Simulation summary

r2SCAN run on La5Mg4Ag4 (space group I4/m) finished: Vzz at the Mg nucleus = 0.79 ×10²¹ V/m², EFG asymmetry parameter η at the Mg site = 0.26, abs(CQ) for Mg = 3.82 MHz, position of the highest-frequency peak in the magnesium NQR spectrum = 1.13 MHz, Vzz at the Ag nucleus = 9.26 ×10²¹ V/m², EFG asymmetry parameter η at the Ag site = 0.80